r²SCAN+U predicts that FeCoSr3O5 in #8 has a unit-cell volume (Z = 2) of 288.6 Å³. revPBE predicts that CuCaP2O7 in #14 has a unit-cell volume (Z = 4) of 565.0 Å³. r2SCAN meta-GGA gives TiHfN2 in #166 a unit-cell volume (hexagonal axes) of 127.3 Å³ and a number of formula units Z of 3. MACE-MPA-0 (machine-learned potential) predicts that Mg6S4TeSe in #146 has a unit-cell volume (hexagonal axes) of 918.6 Å³ and a number of formula units Z of 3. r2SCAN meta-GGA gives Mg3Cs3BrCl8 in #8 a unit-cell volume of 839.2 Å³ and a number of atoms in the cell of 30. r²SCAN+SOC gives Zr3HfC2N2 in #47 a unit-cell volume of 99.30 Å³ and a number of formula units Z of 1. DFT (PBEsol) predicts that BaSrPtCl in P21/m has a unit-cell volume of 236.3 Å³ and a number of atoms in the cell of 8. r2SCAN meta-GGA gives MnZn2AgS4 in #121 a unit-cell volume of 329.0 Å³, a number of formula units Z of 2 and a volume per atom of 20.56 Å³. MS1 predicts that Ni4Nb in #87 has a unit-cell volume of 116.6 Å³ and a number of formula units Z of 2. r2SCAN meta-GGA gives rock salt ScS a unit-cell volume of 141.3 Å³ and a number of atoms in the cell of 8. PET-OMat-S (machine-learned potential) gives NiCoFe2 in #123 (remark: doubtful: it relaxed to a cell whose proportions differ from the given one's by over 8%) a unit-cell volume of 45.50 Å³, a number of atoms in the cell of 4 and a volume per atom of 11.38 Å³. r2SCAN meta-GGA predicts that Fe4ZrP2 in #136 has a unit-cell volume of 179.8 Å³ and a number of formula units Z of 2. r2SCAN meta-GGA gives Ga2Pb7 in #162 a unit-cell volume of 260.2 Å³ and a number of atoms in the cell of 9. r²SCAN+U gives CmVO4 in #14 a unit-cell volume of 316.8 Å³ and a number of atoms in the cell of 24. r2SCAN meta-GGA predicts that CoIr3Zr4 in #6 has a unit-cell volume of 142.7 Å³ and a number of atoms in the cell of 8. r2SCAN meta-GGA gives AlCu in #194 a unit-cell volume (Z = 2) of 53.38 Å³.